Computed values

Crystal	Symmetry	Case	Theory	Remark	Result
Cs5Br4F	I4	-	r²SCAN + spin-orbit coupling	-	valence-band spin-splitting energy 0.00 meV; SOC-induced conduction-band spin splitting 0.00 meV
Y3Mg2Sb3O14	R-3m	-	DFT (r2SCAN)	-	volume per atom 12 Å³/atom
Sc2TeS2	Immm	-	Boltzmann equation in r²SCAN+rVV10	-	wave-like tunneling fraction of the lattice thermal conductivity at 300 K from the Boltzmann transport equation with r2SCAN 2.34 %; maximum-to-minimum directional phonon thermal conductivity ratio at 300 K from vdW-corrected r²SCAN 1.72; lattice thermal conductivity along the least conductive direction at 300 K (dispersion-corrected r2SCAN) 4.66 W m-1 K-1; mean relative phonon linewidth at 300 K (dispersion-corrected r2SCAN) 3.3 %; average lattice thermal conductivity at 300 K from the Boltzmann transport equation with r2SCAN 6.68 W m-1 K-1
D023 MnPd3	-	temp. 600 K	DFT (r2SCAN)	metallic, and in good metals electrons carry most of the heat; by PBEsol, their part is 43 W/(m K) at 300 K; the lattice part leaves out scattering by electrons, so may be too high	phonon thermal conductivity 2.6 W m-1 K-1; isotopically pure lattice thermal conductivity 2.6 W m-1 K-1; lattice thermal conductivity at a grain size of 100 nm 2.3 W m-1 K-1; thermal diffusivity due to phonons 0.94 mm²/s; isochoric volumetric heat capacity 2.76 MJ/(m³ K); anharmonic linewidth/frequency (heat-capacity-weighted, %) 3.9